hybrid DFT (HSE06) gives inverse perovskite Ca3PbO a volume of the unit cell (Z = 1) of 114.0 Å³.
DFT (r2SCAN) gives Ti6ZnAs2 (P-62m) a volume of the unit cell of 144.4 Å³ and a number of formula units Z of 1.
DFT (LDA) gives PbSn3Se4 (Cmmm) a volume of the unit cell (16 atoms) of 418.7 Å³.
DFT (r2SCAN) gives URuGa5 (P4/mmm) a volume of the unit cell (Z = 1) of 126.5 Å³.
DFT (LDA) predicts that Heusler LuNi2Sn (Fm-3m) has a volume of the unit cell of 242.3 Å³ and a number of atoms in the cell of 16.
MACE-MPA-0 (machine-learned potential) gives zirconium(IV) silicate (I41/amd) a volume of the unit cell of 272.7 Å³, a number of formula units Z of 4 and a volume per atom of 11.36 Å³.
DFT (r2SCAN) predicts that ZrRuIrAl (F-43m) has a volume of the unit cell (16 atoms) of 248.0 Å³.
PBE+U gives Ag2NiO2F (P-3m1) a volume of the unit cell of 145.8 Å³, a number of formula units Z of 2 and a volume per atom of 12.15 Å³.
r2SCAN+rVV10 predicts that MgRu3Sb3 (Ia-3d) has a volume of the unit cell (112 atoms) of 1996 Å³.
DFT (r2SCAN) gives Ti8N5 (R-3m) a volume of the unit cell (hexagonal axes) of 447.7 Å³ and a number of formula units Z of 3.
r2SCAN+rVV10 gives Mg3ZnS4 (P-43m) a volume of the unit cell of 173.6 Å³ and a number of formula units Z of 1.
DFT (r2SCAN) predicts that CsKHfCl6 (P63mc) has a volume of the unit cell of 537.8 Å³ and a number of formula units Z of 2.
r2SCAN+D3(BJ)-ATM predicts that GaAlSb2 (Pmm2) has a volume of the unit cell of 345.5 Å³ and a number of formula units Z of 3.
r2SCAN+rVV10 predicts that ZrCoGe2Si2 (R3m) has a volume of the unit cell (hexagonal axes) of 290.9 Å³, a number of atoms in the cell of 18 and a volume per atom of 16.16 Å³.
r2SCAN+rVV10 gives CaLa4N4 (I4/m) a volume of the unit cell (18 atoms) of 361.4 Å³ and a volume per atom of 20.08 Å³.
DFT (PBEsol) gives Mg3CdO4 (P3m1) a volume of the unit cell of 103.4 Å³, a number of atoms in the cell of 8 and a volume per atom of 12.93 Å³.
DFT (r2SCAN) gives LiMgAg4 (C2/m) a volume of the unit cell of 204.5 Å³, a number of formula units Z of 2 and a volume per atom of 17.04 Å³.
SevenNet-l3i5 (machine-learned potential) gives RuNi4Al5 (P4/mmm) a volume of the unit cell (10 atoms) of 124.6 Å³ and a volume per atom of 12.46 Å³.
DFT (r2SCAN) gives CaTiBr5 (C2/c) a volume of the unit cell of 882.3 Å³ and a number of formula units Z of 4.
DFT (r2SCAN) gives MnTi2O5 (Pbam) a volume of the unit cell of 355.8 Å³ and a number of formula units Z of 4.
r2SCAN+rVV10 predicts that CdZn3Se4 (Pmn21) has a volume of the unit cell (16 atoms) of 381.0 Å³ and a volume per atom of 23.81 Å³.
PET-MAD-S 1.6 (machine-learned potential) predicts that KF5 (I41/amd) (remark: doubtful: it relaxed to a cell whose proportions differ from the given one's by over 8%) has a volume of the unit cell of 387.5 Å³ and a number of atoms in the cell of 24.
DFT (LDA) gives TaMoS4 (Cm) a volume of the unit cell of 205.4 Å³ and a number of atoms in the cell of 12.
DFT (PBEsol) predicts that MnFePtPd5 (Pmmm) has a volume of the unit cell of 113.3 Å³, a number of atoms in the cell of 8 and a volume per atom of 14.16 Å³.
r2SCAN+SOC gives Sr2YAgS4 (P2/m) a volume of the unit cell (8 atoms) of 194.8 Å³.
PBE+D3 gives silicon(IV) selenide (Ibam) a volume of the unit cell of 344.5 Å³, a number of formula units Z of 4 and a volume per atom of 28.71 Å³.
rev-vdW-DF2 predicts that W3S2Se4 (P-6m2) has a volume of the unit cell of 182.6 Å³ and a number of atoms in the cell of 9.
DFT (PBE) gives PbGeO2 (Cmc21) a volume of the unit cell of 279.4 Å³ and a number of atoms in the cell of 16.
r2SCAN+D3(BJ)-ATM gives CaYAgS3 (C2/m) a volume of the unit cell (24 atoms) of 522.6 Å³ and a volume per atom of 21.77 Å³.
DFT (PBEsol) gives Co4PtPd2Ni3 (P4mm) a volume of the unit cell of 118.7 Å³, a number of formula units Z of 1 and a volume per atom of 11.87 Å³.
PET-MAD-S 1.6 (machine-learned potential) predicts that zinc-blende GaAs (F-43m) has a volume of the unit cell of 182.6 Å³, a number of formula units Z of 4 and a volume per atom of 22.82 Å³.
r2SCAN+rVV10 predicts that MoCl (R-3m) has a volume of the unit cell (hexagonal axes) of 207.4 Å³ and a number of formula units Z of 6.